{"compound": "CdHg4Se2STe2", "space_group": "Cm", "method": "optB88-vdW", "computed E_gap [eV]": 0.0}
{"compound": "GaCu4Eu", "space_group": "No. 65", "method": "r2SCAN", "principal EFG component Vzz at the Eu site [×10²¹ V/m²]": 8.41, "Eu-site field-gradient asymmetry parameter": 0.29, "Eu NQCC (absolute value) [MHz]": 184, "highest nuclear quadrupole resonance frequency of europium [MHz]": 54.2, "principal EFG component Vzz at the Ga site [×10²¹ V/m²]": -1.68, "Ga-site field-gradient asymmetry parameter": 0.77}
{"compound": "Ba3YInS6", "space_group": "R-3c", "method": "r2SCAN+rVV10", "average volume per atom [Å3/atom]": 26}
{"compound": "SrMn3C4O12", "space_group": "No. 155", "method": "HSE06", "computed Eg^dir [eV]": 5.26}
{"compound": "Ni2Y7TeSe", "space_group": "No. 44", "system": "[001] axis strained by +1%, remaining dimensions unchanged", "method": "HSE06", "remark": "doubtful: the average over energy may be far from the value at the Fermi level itself, and can even change the other way", "DOS within ~0.4 eV of EF [states/eV per atom]": 0.641}
{"compound": "CaBa3Se4", "space_group": "No. 123", "method": "PBEsol", "mh* (harmonic average over directions) [m₀]": 0.452, "G_Hill [GPa]": 24.03, "Young's modulus (Voigt–Reuss–Hill average) [GPa]": 60.52, "elastic constant C11 [GPa]": 71.73, "elastic constant C12 [GPa]": 39.13}
{"compound": "SnMgCaF6", "space_group": "No. 149", "method": "r2SCAN", "elastic shear modulus [GPa]": 19.7, "Young's modulus [GPa]": 53.7, "Poisson's ratio σ": 0.36, "crystal density [g/cm^3]": 3.65, "bulk modulus [GPa]": 59.5, "Ranganathan–Ostoja-Starzewski anisotropy index": 1.4}
{"compound": "GaIn5P6", "space_group": "No. 21", "system": "V_P× center (next to 1 Ga and 3 In), 24-atom supercell, referenced to the pure elements", "method": "PBEsol", "formation energy [eV]": 2.4}
{"compound": "AuSi", "space_group": "No. 63", "system": "compare: mixture", "method": "PBEsol", "PBEsol band gap [eV]": 0.00}
{"compound": "Ru2CaBa3O9", "space_group": "No. 164", "method": "PBEsol", "ΔEf [eV atom⁻¹]": -2.2}
{"compound": "α-Al2O3", "space_group": "R-3c", "system": "C on Al's site next to Ge on Al's site", "method": "HSE06", "remark": "C_Al–Ge_Al(-6) has rearranged away from the named sites; some electrons of C_Al–Ge_Al(-6) may be the host's own; C_Al–Ge_Al(-6) may not be converged; the host may rearrange around C_Al(-3); some electrons of Ge_Al(-3) may be the host's own", "binding energy Eb ((C_Al-Ge_Al)′′′′′′ formed from C_Al′′′ + Ge_Al′′′, energy released on pairing) [eV]": 1.72}
{"compound": "wurtzite-stannite Cu2CdGeS4", "space_group": "Pmn21", "system": "interstitial H, in the growth that favours it most", "method": "r2SCAN with HSE06 band edges", "formation energy (EF = Eg/2) [eV]": 1.70}
{"compound": "stannite ZnCu2GeTe4", "system": "p-type conduction", "method": "HSE06 + spin-orbit coupling", "Seebeck coefficient at 900 K and a carrier concentration of 1e+18 cm⁻³ [μV/K]": -35, "Seebeck coefficient at 900 K and a carrier concentration of 1e+19 cm⁻³ [μV/K]": 73, "Seebeck coefficient at 900 K and a carrier concentration of 1e+20 cm⁻³ [μV/K]": 189, "Seebeck coefficient at 900 K and a carrier concentration of 1e+21 cm⁻³ [μV/K]": 80}
{"compound": "SnAuMg2", "space_group": "No. 123", "method": "r2SCAN", "average volume per atom [Å3/atom]": 21}
{"compound": "Ba6Ge25", "space_group": "P4132", "method": "HSEsol", "remark": "perhaps far from converged in the k-mesh", "Debye temperature [K]": 262, "experiment": "Debye temperature 310 K (type-IX clathrate, calorimetric, heat capacity)"}
{"compound": "SnCu4Mn", "space_group": "No. 216", "method": "r2SCAN", "net magnetic moment μ [Bohr magnetons per atom]": 0.0}